With r²SCAN, we obtain for Pd5Ti3 [P4/mmm] a cell volume V of 122.8 Å³ and a number of atoms in the cell of 8.
With r²SCAN0, we obtain for gamma-tungsten oxide (W18O49) a unit cell volume of 864.3 Å³ and a number of atoms in the cell of 67.
Calculations on GaLiGeSe4 [I-4] with HSEsol yield a cell volume of 344.5 Å³ and a number of atoms in the cell of 14.
With PBE, we obtain for Ga2Ir6B [Fm-3m] a cell volume (Z = 4) of 504.0 Å³.
Calculations on Be2Li3I7 [C2/m] with r²SCAN yield a unit-cell volume of 813.1 Å³ and a number of atoms in the cell of 24.
Calculations on V2Ru [Cmcm] with r²SCAN yield a unit-cell volume (12 atoms) of 159.0 Å³ and a volume per atom of 13.25 Å³.
Calculations on Al3Mo4Ti2C3 [C2/c] with r²SCAN yield a cell volume (Z = 4) of 638.4 Å³ and a volume per atom of 13.30 Å³.
Calculations on Al3GaSbAs3 [P3m1] with GFN1-xTB (tight binding) yield a cell volume of 185.2 Å³, a number of formula units Z of 1 and a volume per atom of 23.15 Å³.